{"formula": "tetragonal InSn", "sg": "P4/mmm", "xc": "PET-OMat-S (machine-learned potential)", "volume [Å³ per atom]": 28.0}
{"formula": "KTlAgCl6", "sg": "C2", "xc": "r2SCAN+rVV10", "distance to the next valence band of its spin [eV]": 0.22}
{"formula": "tetragonal ordered Si₂.₅Ge₀.₅C₂", "sg": "I4̄m2", "xc": "GGA-PBEsol", "volume [Å³ per atom]": 11.9}
{"formula": "cubic Co₃FeMn₂Si₂", "sg": "Pn3̄m", "case": "elements: metals", "xc": "r²SCAN", "energy of the cheapest swap of two unlike atoms [eV]": -0.36}